barium zincate (BaZnO$_{2}$) (space group P3$_{1}$21); PBEsol, with HSE06's band energies; momentum relaxation time τ$_{m}$ for holes 4 fs; mobility of holes in the c direction for tetragonal, trigonal or hexagonal symmetry 1 cm²/Vs; mobility of holes along the most favourable axis, computed using full matrix elements 2 cm²/Vs; absolute value of the Seebeck coefficient S at p = 10¹⁸ cm⁻³ (p-type, same model) 670 μV K⁻¹; hole density-of-states effective mass (HSE06 bands) 4.84 mₑ; electron mobility perpendicular to the c axis in a tetragonal, trigonal or hexagonal crystal 61 cm²/Vs